Calculated properties

- orthorhombic CoTaB2 (Pnma, #62): r2SCAN meta-GGA bulk modulus 314 GPa
- tetragonal Pt6FeY (P4/mmm, #123): r2SCAN meta-GGA bulk modulus 211 GPa